Calculated properties

Within r²SCAN, ZnCuPtMg (space group #119) is found to have a unscreened plasma energy of free electrons of 7.33 eV, a least unscreened plasma energy over polarisations of 6.68 eV, a lowest plasmon of 9.70 eV, a plasmonic quality −ε1/ε2 at 633 nm of 1.5, a sunlight absorbed by an opaque piece of 26 % and a daylight through a 10 nm film of 43 %.
Sn₃NiSr₂ (space group #69) was studied in r²SCAN, where its unscreened plasma energy of free electrons equals 3.04 eV, its least unscreened plasma energy over polarisations equals 2.05 eV, its lowest plasmon equals 11.61 eV, its sunlight absorbed by an opaque piece equals 55 %, its daylight through a 10 nm film equals 34 % and its width of hyperbolic range equals 0.00 eV.
La₂PI₂ (space group #164) was studied in r2SCAN+rVV10, where its unscreened plasma energy of free electrons equals 2.68 eV, its least unscreened plasma energy over polarisations equals 0.46 eV, its lowest plasmon equals 1.31 eV, its interband onset equals 0.71 eV, its width of clear window above plasmon equals 0.31 eV and its sunlight absorbed by an opaque piece equals 72 %.
Within r²SCAN, Co₂ScB₂C (space group #139) is found to have a unscreened plasma energy of free electrons of 3.04 eV, a least unscreened plasma energy over polarisations of 1.98 eV, a lowest plasmon of 20.03 eV, a plasmonic quality −ε1/ε2 at 633 nm of 0.04, a sunlight absorbed by an opaque piece of 42 % and a daylight through a 10 nm film of 21 %.
Within r²SCAN, Ni₂La₂AsP (space group #187) is found to have a unscreened plasma energy of free electrons of 2.65 eV, a least unscreened plasma energy over polarisations of 1.70 eV, a lowest plasmon of 14.45 eV, a sunlight absorbed by an opaque piece of 55 %, a daylight through a 10 nm film of 31 % and a width of hyperbolic range of 0.00 eV.
Within r²SCAN, PdNbS₂ (space group #194) is found to have a unscreened plasma energy of free electrons of 2.97 eV, a least unscreened plasma energy over polarisations of 2.19 eV, a lowest plasmon of 20.34 eV, a sunlight absorbed by an opaque piece of 60 %, a daylight through a 10 nm film of 48 % and a width of hyperbolic range of 0.00 eV.
Within r²SCAN, Y3MgAl2 (space group P4/mmm) is found to have a unscreened plasma energy of free electrons of 2.77 eV, a least unscreened plasma energy over polarisations of 2.47 eV, a lowest plasmon of 12.91 eV, a plasmonic quality −ε1/ε2 at 633 nm of 0.12, a sunlight absorbed by an opaque piece of 42 % and a daylight through a 10 nm film of 20 %.
AuRhMg₄ (space group #12) was studied in r²SCAN, where its unscreened plasma energy of free electrons equals 5.67 eV, its least unscreened plasma energy over polarisations equals 5.17 eV, its lowest plasmon equals 10.12 eV, its plasmonic quality −ε1/ε2 at 633 nm equals 0.30, its sunlight absorbed by an opaque piece equals 32 % and its daylight through a 10 nm film equals 26 %.
In3Sn2Bi2 (space group Immm) was studied in r2SCAN+rVV10, where its unscreened plasma energy of free electrons equals 7.72 eV, its least unscreened plasma energy over polarisations equals 7.00 eV, its lowest plasmon equals 12.16 eV, its plasmonic quality −ε1/ε2 at 633 nm equals 0.94, its sunlight absorbed by an opaque piece equals 19 % and its daylight through a 10 nm film equals 12 %.
MgAu2Zn4 (space group P42/mnm) was studied in r²SCAN, where its unscreened plasma energy of free electrons equals 6.82 eV, its least unscreened plasma energy over polarisations equals 6.43 eV, its lowest plasmon equals 11.12 eV, its plasmonic quality −ε1/ε2 at 633 nm equals 0.50, its sunlight absorbed by an opaque piece equals 24 % and its daylight through a 10 nm film equals 20 %.
Within r²SCAN, Nb₅Sc (space group #65) is found to have a unscreened plasma energy of free electrons of 5.28 eV, a least unscreened plasma energy over polarisations of 4.68 eV, a lowest plasmon of 10.20 eV, a plasmonic quality −ε1/ε2 at 633 nm of 0.62, a sunlight absorbed by an opaque piece of 31 % and a daylight through a 10 nm film of 28 %.
Within r²SCAN, AuTi₂ZrN (space group #123) is found to have a unscreened plasma energy of free electrons of 2.80 eV, a least unscreened plasma energy over polarisations of 2.32 eV, a lowest plasmon of 13.79 eV, a sunlight absorbed by an opaque piece of 46 %, a daylight through a 10 nm film of 24 % and a width of hyperbolic range of 0.00 eV.
Al₂GaAg₃ (space group #11) was studied in r²SCAN, where its unscreened plasma energy of free electrons equals 5.62 eV, its least unscreened plasma energy over polarisations equals 5.03 eV, its lowest plasmon equals 11.48 eV, its plasmonic quality −ε1/ε2 at 633 nm equals 0.45, its sunlight absorbed by an opaque piece equals 25 % and its daylight through a 10 nm film equals 14 %.
Within r²SCAN, Al₃Pt (space group #63) is found to have a unscreened plasma energy of free electrons of 5.38 eV, a least unscreened plasma energy over polarisations of 4.54 eV, a lowest plasmon of 18.20 eV, a plasmonic quality −ε1/ε2 at 633 nm of 0.16, a sunlight absorbed by an opaque piece of 38 % and a daylight through a 10 nm film of 19 %.
Within r²SCAN, AlMn₄Zr (space group #216) is found to have a unscreened plasma energy of free electrons of 2.07 eV, a lowest plasmon of 16.95 eV, a plasmonic quality −ε1/ε2 at 633 nm of 0.23, a sunlight absorbed by an opaque piece of 38 %, a daylight through a 10 nm film of 19 % and a mean interband ε2 from 800 to 2500 nm of 50.
Within r²SCAN, Rh₅TaSc₄ (space group #123) is found to have a unscreened plasma energy of free electrons of 4.14 eV, a least unscreened plasma energy over polarisations of 3.77 eV, a lowest plasmon of 11.65 eV, a plasmonic quality −ε1/ε2 at 633 nm of 0.36, a sunlight absorbed by an opaque piece of 41 % and a daylight through a 10 nm film of 43 %.
Within r²SCAN, Ni4AlGe3 (space group Cm) is found to have a unscreened plasma energy of free electrons of 4.94 eV, a least unscreened plasma energy over polarisations of 3.73 eV, a lowest plasmon of 18.50 eV, a plasmonic quality −ε1/ε2 at 633 nm of 0.05, a sunlight absorbed by an opaque piece of 43 % and a daylight through a 10 nm film of 30 %.
NiVB₂ (space group #62) was studied in r²SCAN, where its unscreened plasma energy of free electrons equals 2.79 eV, its least unscreened plasma energy over polarisations equals 1.81 eV, its lowest plasmon equals 23.16 eV, its sunlight absorbed by an opaque piece equals 42 %, its daylight through a 10 nm film equals 25 % and its width of hyperbolic range equals 0.00 eV.
DyRhIn5 (space group P4/mmm) was studied in r²SCAN, where its unscreened plasma energy of free electrons equals 4.94 eV, its least unscreened plasma energy over polarisations equals 4.18 eV, its lowest plasmon equals 12.39 eV, its plasmonic quality −ε1/ε2 at 633 nm equals 0.04, its sunlight absorbed by an opaque piece equals 39 % and its daylight through a 10 nm film equals 18 %.
Within r²SCAN, SrIrAs (space group I41md) is found to have a unscreened plasma energy of free electrons of 2.49 eV, a least unscreened plasma energy over polarisations of 2.40 eV, a lowest plasmon of 13.90 eV, a sunlight absorbed by an opaque piece of 48 %, a daylight through a 10 nm film of 32 % and a width of hyperbolic range of 0.00 eV.
ZnPt₅Mg₂B₂ (space group #127) was studied in r²SCAN, where its unscreened plasma energy of free electrons equals 4.71 eV, its least unscreened plasma energy over polarisations equals 3.36 eV, its lowest plasmon equals 15.90 eV, its plasmonic quality −ε1/ε2 at 633 nm equals 0.15, its sunlight absorbed by an opaque piece equals 40 % and its daylight through a 10 nm film equals 25 %.
TaNb9 (space group P4/mmm) was studied in r²SCAN, where its unscreened plasma energy of free electrons equals 8.36 eV, its least unscreened plasma energy over polarisations equals 7.99 eV, its lowest plasmon equals 10.86 eV, its plasmonic quality −ε1/ε2 at 633 nm equals 0.11, its sunlight absorbed by an opaque piece equals 31 % and its daylight through a 10 nm film equals 24 %.
Ca2Au4ZnSn3 (space group P-4m2) was studied in r²SCAN, where its unscreened plasma energy of free electrons equals 5.24 eV, its lowest plasmon equals 11.15 eV, its plasmonic quality −ε1/ε2 at 633 nm equals 0.22, its sunlight absorbed by an opaque piece equals 37 %, its daylight through a 10 nm film equals 28 % and its width of hyperbolic range equals 0.00 eV.
Pt₂Sc₃La (space group #26) was studied in r²SCAN, where its unscreened plasma energy of free electrons equals 1.78 eV, its least unscreened plasma energy over polarisations equals 1.50 eV, its lowest plasmon equals 12.31 eV, its plasmonic quality −ε1/ε2 at 633 nm equals 0.20, its sunlight absorbed by an opaque piece equals 45 % and its daylight through a 10 nm film equals 31 %.
Ag₃MgSc₂ (space group #123) was studied in r²SCAN, where its unscreened plasma energy of free electrons equals 5.15 eV, its lowest plasmon equals 10.92 eV, its plasmonic quality −ε1/ε2 at 633 nm equals 0.34, its sunlight absorbed by an opaque piece equals 37 %, its daylight through a 10 nm film equals 36 % and its width of hyperbolic range equals 0.00 eV.
Within r²SCAN, Hf₃Si (space group #223) is found to have a unscreened plasma energy of free electrons of 4.33 eV, a lowest plasmon of 17.03 eV, a plasmonic quality −ε1/ε2 at 633 nm of 0.15, a sunlight absorbed by an opaque piece of 38 %, a daylight through a 10 nm film of 23 % and a mean interband ε2 from 800 to 2500 nm of 45.
Within r²SCAN, Y6Pd2Ga (space group Immm) is found to have a unscreened plasma energy of free electrons of 1.60 eV, a least unscreened plasma energy over polarisations of 1.43 eV, a lowest plasmon of 12.25 eV, a plasmonic quality −ε1/ε2 at 633 nm of 0.19, a sunlight absorbed by an opaque piece of 43 % and a daylight through a 10 nm film of 28 %.
Within r²SCAN, ScCu₄Te₄ (space group #121) is found to have a unscreened plasma energy of free electrons of 2.56 eV, a lowest plasmon of 15.13 eV, a sunlight absorbed by an opaque piece of 69 %, a daylight through a 10 nm film of 53 %, a width of hyperbolic range of 0.00 eV and a mean interband ε2 from 800 to 2500 nm of 3.0.
Within r²SCAN, MoNb₄Ge₃ (space group #140) is found to have a unscreened plasma energy of free electrons of 3.18 eV, a least unscreened plasma energy over polarisations of 2.92 eV, a lowest plasmon of 20.63 eV, a sunlight absorbed by an opaque piece of 42 %, a daylight through a 10 nm film of 19 % and a width of hyperbolic range of 0.00 eV.
Within r2SCAN+rVV10, Bi₄Y₅Te (space group #87) is found to have a unscreened plasma energy of free electrons of 3.15 eV, a lowest plasmon of 0.80 eV, a width of clear window above plasmon of 0.05 eV, a sunlight absorbed by an opaque piece of 61 %, a daylight through a 10 nm film of 33 % and a width of hyperbolic range of 0.00 eV.
CaNiIrGe2 (space group I-4m2) was studied in r²SCAN, where its unscreened plasma energy of free electrons equals 4.46 eV, its least unscreened plasma energy over polarisations equals 4.32 eV, its lowest plasmon equals 16.45 eV, its plasmonic quality −ε1/ε2 at 633 nm equals 0.22, its sunlight absorbed by an opaque piece equals 45 % and its daylight through a 10 nm film equals 40 %.
Tc₂TaHf (space group #225) was studied in r²SCAN, where its unscreened plasma energy of free electrons equals 6.55 eV, its lowest plasmon equals 15.38 eV, its sunlight absorbed by an opaque piece equals 43 %, its daylight through a 10 nm film equals 17 % and its mean interband ε2 from 800 to 2500 nm equals 16.